DFT results

With r2SCAN meta-GGA, we obtain for Zr2TiNi3PdAs4 (space group Pm, no. 6) an energy above hull of 56 meV/atom, a cohesive energy of 4.95 eV/atom, a states at Fermi level of 0.21 per eV per atom, an unenhanced Sommerfeld coefficient of 5.5 mJ/(mol K²) and a density of 7.60 g/cm³.
Calculations on YPdAuSi2 (space group I-4m2, no. 119) with r2SCAN meta-GGA yield an energy above hull of 0.0 meV/atom, a cohesive energy of 5.00 eV/atom, a states at Fermi level of 0.29 per eV per atom, an unenhanced Sommerfeld coefficient of 3.40 mJ/(mol K²), a density of 8.47 g/cm³ and a formation energy with spin-orbit coupling of -0.819 eV/atom.
Calculations on Ca6Au5Sn (space group Immm, no. 71) with r2SCAN meta-GGA yield an energy above hull of 43 meV/atom, a cohesive energy of 3.53 eV/atom, a states at Fermi level of 0.50 per eV per atom, an unenhanced Sommerfeld coefficient of 14.2 mJ/(mol K²), a density of 7.66 g/cm³ and a formation energy with spin-orbit coupling of -0.796 eV/atom.
With r2SCAN meta-GGA, we obtain for Pd12AlSn3 (space group P4/mmm, no. 123) an energy above hull of 18 meV/atom, a cohesive energy of 4.43 eV/atom, a states at Fermi level of 0.53 per eV per atom, an unenhanced Sommerfeld coefficient of 19.8 mJ/(mol K²), a density of 11.01 g/cm³ and a formation energy with spin-orbit coupling of -0.515 eV/atom.
Calculations on Sr2CrMoO6 (space group C2/m, no. 12) with r²SCAN+U yield a vibrational entropy (50 K) of 13 J/(mol K), a vibrational entropy (100 K) of 53 J/(mol K), a vibrational entropy (200 K) of 140 J/(mol K), a vibrational entropy (298 K) of 212 J/(mol K), a vibrational entropy (600 K) of 364 J/(mol K) and a vibrational entropy (1000 K) of 486 J/(mol K).
With r²SCAN+U, we obtain for Sr2La6Cu7FeO20 (space group Pm) an energy above hull of 0.0 meV/atom, a states at Fermi level of 0.07 per eV per atom, an unenhanced Sommerfeld coefficient of 5.8 mJ/(mol K²) and a density of 6.75 g/cm³.
Calculations on cubic CdS (space group F-43m, no. 216) with r²SCAN, quasi-harmonic to first order, at constant pressure, with the electrons' part, if any yield a heat capacity at constant pressure at 300 K by r2SCAN of 46.4 J/(mol K). Experiment gives CdS (P63mc) a heat capacity of 47.6 J/(mol K) (300 K).
With r2SCAN meta-GGA, we obtain for CaMg2Si2 (space group I4/mmm, no. 139) an energy above hull of 29 meV/atom, a cohesive energy of 3.31 eV/atom, a states at Fermi level of 0.28 per eV per atom, an unenhanced Sommerfeld coefficient of 3.35 mJ/(mol K²) and a density of 2.25 g/cm³.
Calculations on ScTi3Sb2 (space group I4mm) with r2SCAN meta-GGA yield an energy above hull of 16 meV/atom, a cohesive energy of 4.53 eV/atom, a states at Fermi level of 0.58 per eV per atom, an unenhanced Sommerfeld coefficient of 8.22 mJ/(mol K²), a density of 5.96 g/cm³ and a formation energy with spin-orbit coupling of -0.666 eV/atom.
Calculations on YCuO3 (space group Pnma, no. 62) with r2SCAN meta-GGA yield a vibrational entropy (50 K) of 4.5 J/(mol K), a vibrational entropy (100 K) of 20.5 J/(mol K), a vibrational entropy (200 K) of 59.0 J/(mol K), a vibrational entropy (298 K) of 94.0 J/(mol K), a vibrational entropy (600 K) of 169.5 J/(mol K) and a vibrational entropy (1000 K) of 230.5 J/(mol K).
Calculations on Hf2CSb (space group R-3m, no. 166) with r2SCAN meta-GGA yield an energy above hull of 99 meV/atom, a cohesive energy of 6.48 eV/atom, a states at Fermi level of 0.45 per eV per atom, an unenhanced Sommerfeld coefficient of 4.28 mJ/(mol K²), a density of 11.58 g/cm³ and a formation energy with spin-orbit coupling of -0.756 eV/atom.
With r2SCAN meta-GGA, we obtain for Ti2TaW6 (space group C2/m, no. 12) an energy above hull of 29 meV/atom, a cohesive energy of 7.29 eV/atom, a states at Fermi level of 0.85 per eV per atom, an unenhanced Sommerfeld coefficient of 18.00 mJ/(mol K²), a density of 15.83 g/cm³ and a formation energy with spin-orbit coupling of -0.047 eV/atom.
Calculations on Ti5Co8Cu2In5 (space group I4/m, no. 87) (double counting: fixed, bands: r2scan, kelvin: 600) with r²SCAN+DMFT at 600 K with a fixed double counting yield a magnetic ions' share of the states at the poorer edge of the gap by DMFT, taken as 0 if there is no gap or a wide band sets it of 0.00 % and an electronic heat capacity coefficient by DMFT of 66 mJ/(mol K²).
Calculations on ZrV2WN2 (space group P4mm) with PBEsol+DMFT yield an electronic heat capacity coefficient γ of 10.392 mJ/(mol K²).
With r2SCAN meta-GGA, we obtain for SrPt4Si4 (space group I4/m) an energy above hull of 0.0 meV/atom, a cohesive energy of 5.67 eV/atom, a states at Fermi level of 0.19 per eV per atom, an unenhanced Sommerfeld coefficient of 4.05 mJ/(mol K²), a density of 10.02 g/cm³ and a formation energy with spin-orbit coupling of -0.850 eV/atom.
With r2SCAN meta-GGA, we obtain for LaIrPt (space group Imma, no. 74) an energy above hull of 35 meV/atom, a cohesive energy of 6.52 eV/atom, a states at Fermi level of 0.21 per eV per atom, an unenhanced Sommerfeld coefficient of 1.53 mJ/(mol K²), a density of 12.85 g/cm³ and a formation energy with spin-orbit coupling of -0.916 eV/atom.
With PBEsol+DMFT, we obtain for TaNb4CN4 (space group I4mm, no. 107) an electronic heat capacity coefficient γ of 10.04 mJ/(mol K²).
With r2SCAN meta-GGA, we obtain for Zr2NiIr3Si4 (space group P-4m2, no. 115) an energy above hull of 48 meV/atom, a cohesive energy of 6.54 eV/atom, a states at Fermi level of 0.43 per eV per atom, an unenhanced Sommerfeld coefficient of 10.1 mJ/(mol K²), a density of 10.12 g/cm³ and a formation energy with spin-orbit coupling of -0.928 eV/atom.
With r2SCAN meta-GGA, we obtain for tetragonal rutile SnO2 an isochoric heat capacity (50 K) of 6.3 J/(mol K), an isochoric heat capacity (100 K) of 21.0 J/(mol K), an isochoric heat capacity (200 K) of 42.6 J/(mol K), an isochoric heat capacity (298 K) of 55.2 J/(mol K), an isochoric heat capacity (600 K) of 68.7 J/(mol K) and an isochoric heat capacity (1000 K) of 72.6 J/(mol K). In the lab, it shows a heat capacity of 52.6 J/(mol K) (tetragonal, 298 K).
Calculations on W(PO4)F (space group C2/c, no. 15) with r²SCAN+U yield a vibrational entropy (50 K) of 11.9 J/(mol K), a vibrational entropy (100 K) of 35.7 J/(mol K), a vibrational entropy (200 K) of 84.7 J/(mol K), a vibrational entropy (298 K) of 126.7 J/(mol K), a vibrational entropy (600 K) of 221.9 J/(mol K) and a vibrational entropy (1000 K) of 303.8 J/(mol K).
With r²SCAN+rVV10, we obtain for BaCd2P2 (space group P-3m1, no. 164) an isochoric heat capacity (50 K) of 48.5 J/(mol K), an isochoric heat capacity (100 K) of 84.5 J/(mol K), an isochoric heat capacity (200 K) of 110.5 J/(mol K), an isochoric heat capacity (298 K) of 118.0 J/(mol K), an isochoric heat capacity (600 K) of 123.0 J/(mol K) and an isochoric heat capacity (1000 K) of 124.0 J/(mol K).
Calculations on non-crystalline Co-Fe-B-Si (23 at.% Fe, 21 at.% B and 14 at.% Si, balance Co) with r2SCAN meta-GGA (remark: a learned potential made the glass) yield a vibrational entropy at 300 K of 2.75 k_B per atom and a zero-point energy of 53.8 meV/atom.
With PBEsol+DMFT, we obtain for RhCo4 (space group I4/mmm, no. 139) an electronic heat capacity coefficient γ of 61.90 mJ/(mol K²).
With r2SCAN meta-GGA, we obtain for HfNbSi (space group I4/mmm, no. 139) an energy above hull of 30 meV/atom, a cohesive energy of 6.56 eV/atom, a states at Fermi level of 0.45 per eV per atom, an unenhanced Sommerfeld coefficient of 3.21 mJ/(mol K²), a density of 9.36 g/cm³ and a formation energy with spin-orbit coupling of -0.741 eV/atom.
With PBEsol+DMFT, we obtain for TiCoGe2 (space group P4/nmm) an electronic heat capacity coefficient γ of 7.056 mJ/(mol K²).
With r2SCAN meta-GGA, we obtain for Sr3Pt3Al2 (space group Pnma, no. 62) an energy above hull of 2 meV/atom, a cohesive energy of 4.66 eV/atom, a states at Fermi level of 0.30 per eV per atom, an unenhanced Sommerfeld coefficient of 5.76 mJ/(mol K²), a density of 7.69 g/cm³ and a formation energy with spin-orbit coupling of -0.927 eV/atom.
Calculations on Ca6Au5In (space group Cmmm, no. 65) with r2SCAN meta-GGA yield an energy above hull of 52 meV/atom, a cohesive energy of 3.42 eV/atom, a states at Fermi level of 0.64 per eV per atom, an unenhanced Sommerfeld coefficient of 18.0 mJ/(mol K²), a density of 7.65 g/cm³ and a formation energy with spin-orbit coupling of -0.763 eV/atom.
Calculations on BaCuO2 (space group Cmmm, no. 65) with PBEsol+DMFT yield an electronic heat capacity coefficient γ of 1.992 mJ/(mol K²).
Calculations on Rh2HfGa (space group Fm-3m, no. 225) with r2SCAN meta-GGA yield an energy above hull of 39 meV/atom, a cohesive energy of 5.96 eV/atom, a states at Fermi level of 0.69 per eV per atom, an unenhanced Sommerfeld coefficient of 6.56 mJ/(mol K²), a density of 12.3 g/cm³ and a formation energy with spin-orbit coupling of -0.943 eV/atom.
With r2SCAN meta-GGA, we obtain for MgCrPt6 (space group P4/mmm) an energy above hull of 0.0 meV/atom, a cohesive energy of 5.39 eV/atom, a states at Fermi level of 1.15 per eV per atom, an unenhanced Sommerfeld coefficient of 21.76 mJ/(mol K²), a density of 17.28 g/cm³ and a formation energy with spin-orbit coupling of -0.463 eV/atom.
Calculations on Y3Ga5O12 (space group Ia-3d) with r²SCAN, quasi-harmonic to first order, at constant pressure, with the electrons' part, if any yield a heat capacity at constant pressure at 300 K by r2SCAN of 384 J/(mol K).
Calculations on Ga4P2AsSb (space group P-4m2, no. 115) with DFT (PBEsol) yield a lowest optical phonon at the zone centre (negative if imaginary) of 55.79 cm⁻¹, a mean linear thermal expansion coefficient at 300 K of 5.976 10⁻⁶/K, a mean Grüneisen parameter at 300 K of 0.753, a heat capacity at constant pressure at 300 K of 183.12 J/(mol K) and an entropy at 298.15 K of 249.92 J/(mol K).